We ran r²SCAN on a neutral Bi vacancy in TmBi₂O₄Cl (space group P4/mmm, No. 123) (32-atom supercell, referenced to the pure elements) and found that its defect formation energy is 5.95 eV. When a neutral Zn vacancy (5-fold site) in Sr₂Pd₄Zn₃In (space group P4̄m2, No. 115) (30-atom supercell, referenced to the pure elements) is calculated with GGA-PBEsol, the defect formation energy is 1.42 eV. When a neutral N vacancy in ScTa₃N₆ (space group P2₁/m, No. 11) (N-rich) is calculated with r²SCAN, the defect formation energy is 0.21 eV. We ran vdW-DF3-opt1 on a neutral H interstitial in RbScHgBr₆ (space group P312, No. 149) (27-atom supercell, referenced to the pure elements) (remark: doubtful: it includes the strain energy of another functional's geometry) and found that its defect formation energy is 1.26 eV. We ran r²SCAN on a neutral Zn vacancy in wurtzite-derived Zn₃MoN₄ (under Zn-rich growth conditions, 2a site at x = 0, y = 0.17, z = 0) and found that its defect formation energy is 4.79 eV. We ran r²SCAN on a neutral Co vacancy in CoNi7Si8 (space group P-1) (Co-rich) and found that its defect formation energy is 2.10 eV. We ran r²SCAN on a neutral O vacancy in YInO3 (space group P63cm) (site 4b at 1/3 2/3 0.24, O-rich) and found that its defect formation energy is 3.91 eV. When a neutral B interstitial in In₃S₄ (space group P1̄, No. 2) (in the indium-rich limit, using a cell of 35 atoms) is calculated with HSE (remark: doubtful: it includes the strain energy of another functional's geometry), the defect formation energy is 1.40 eV. We ran HSE on neutral antisite In on the Au sublattice (site 4 of 4) in Au₉CuIn₂ (space group P4/mmm, No. 123) (24-atom supercell, referenced to the pure elements) (remark: doubtful: it includes the strain energy of another functional's geometry) and found that its defect formation energy is -0.03 eV. When a neutral Mg vacancy in magnesium metastannate (MgSnO₃) (space group R3c, No. 161) (Mg-rich) is calculated with r²SCAN, the defect formation energy is 9.84 eV. We ran r²SCAN on a neutral Ge vacancy (4-fold site) in La₂Rh₄AlGe₃ (space group P4̄m2, No. 115) (30-atom supercell, referenced to the pure elements) and found that its defect formation energy is 1.83 eV. We ran r²SCAN on a neutral Si vacancy in LaIr₂Si₂ (space group P4/nmm, No. 129) (2b site (0.75, 0.25, 0.5), under Si-rich conditions) and found that its defect formation energy is 2.27 eV.